r2SCAN meta-GGA gives Ag$_2$CdSiS$_4$ (space group I-42m) a band gap's slope at 300 K (by vibrations at a fixed lattice) of -0.30 meV/K, a band gap's zero point shift (by vibrations at a fixed lattice) of -92 meV and a band gap's shift at 300 K (by vibrations at a fixed lattice) of -148 meV.